{"formula": "scandium titanium oxide Sc2Ti2O7", "sg": "C2/m", "xc": "r2SCAN", "electron polaron level depth (E_CBM − ε_pol) [eV]": 1.32, "EST (electron) [eV]": 0.56}
{"formula": "corundum-type Mg4O9Ta2", "xc": "r2SCAN", "electron polaron level depth (E_CBM − ε_pol) [eV]": 1.89, "EST (electron) [eV]": 0.65}
{"formula": "TlLuW2O8", "sg": "C2/c", "xc": "r2SCAN", "electron polaron level depth (E_CBM − ε_pol) [eV]": 1.15, "EST (electron) [eV]": 0.45, "depth of the small electron polaron state localised on tungsten [eV]": 1.15}